Computed values

Within r2SCAN meta-GGA, Sr2ScO3 [Immm] is found to have a volume of the conventional unit cell of 176.0 Å³ and a number of atoms in the cell of 12.
Within r2SCAN meta-GGA, Na2Mg2Zr8Cd3N4 [P3m1] is found to have a volume of the conventional unit cell of 368.6 Å³, a number of formula units Z of 1 and a volume per atom of 19.40 Å³.
Within DFT (PBEsol), orthorhombic LiNbO3 [Amm2] is found to have a volume of the conventional unit cell (10 atoms) of 122.7 Å³ and a volume per atom of 12.27 Å³.
ZrPt5Sb [P4/mmm] was studied in AM05, where its volume of the conventional unit cell (7 atoms) equals 121.2 Å³.
orthorhombic Ba2Cu3O6 [Pmmm] was studied in r2SCAN meta-GGA, where its volume of the conventional unit cell equals 175.7 Å³ and its number of formula units Z equals 1.
Within r²SCAN+rVV10, rhombohedral HgIn4As4Se [R3m] is found to have a volume of the conventional unit cell (hexagonal axes) of 849.3 Å³, a number of formula units Z of 3 and a volume per atom of 28.31 Å³.
KCl was studied in WC, where its volume of the conventional unit cell (Z = 4) equals 246.0 Å³.
Zr6VSb2 [P-62m] was studied in r2SCAN meta-GGA, where its volume of the conventional unit cell equals 196.8 Å³, its number of formula units Z equals 1 and its volume per atom equals 21.86 Å³.
Within r2SCAN meta-GGA, cubic Na2AuAs [F-43m] is found to have a volume of the conventional unit cell (Z = 4) of 304.5 Å³ and a volume per atom of 19.03 Å³.
Within rev-vdW-DF2, hexagonal ScBN2 [P-6m2] is found to have a volume of the conventional unit cell of 122.3 Å³ and a number of formula units Z of 3.
Within DFT (PBEsol), orthorhombic V3CN2 [Immm] is found to have a volume of the conventional unit cell (Z = 2) of 102.7 Å³.
Within r2SCAN meta-GGA, BaPtSn3 [Fmm2] is found to have a volume of the conventional unit cell of 543.2 Å³ and a number of formula units Z of 4.
Ge3Si2C [I-4m2] was studied in DFT-LDA, where its volume of the conventional unit cell (Z = 2) equals 207.4 Å³.
Within DFT (PBEsol), zinc-blende SrO [F-43m] is found to have a volume of the conventional unit cell of 171.3 Å³, a number of atoms in the cell of 8 and a volume per atom of 21.41 Å³.
trigonal TiSnPtSe6 [P312] was studied in vdW-DF2, where its volume of the conventional unit cell equals 245.0 Å³, its number of atoms in the cell equals 9 and its volume per atom equals 27.22 Å³.
Within DFT (PBEsol), tetragonal MgLa2 [I4/mmm] is found to have a volume of the conventional unit cell of 188.0 Å³, a number of atoms in the cell of 6 and a volume per atom of 31.33 Å³.